Crystal; Space group; Theory; Occupation n_3p per Al atom; Band center ε_3p − EF of occupied Al states [eV]
cubic AlLa4Pd12; Im-3m; r2SCAN; 2.1; -3.19